Calculations on SrPdCuSb2 [P4/nmm] with r2SCAN yield a mean Sr Bader volume of 19.6 Å3, a mean Pd Bader volume of 22.9 Å3, a mean Cu Bader volume of 16.9 Å3 and a mean Sb Bader volume of 27.8 Å3.

With r2SCAN+U, we obtain for CsPuF4 [Pnma] a mean Cs Bader volume of 31.8 Å3, a mean Pu Bader volume of 17.6 Å3 and a mean F Bader volume of 14.1 Å3.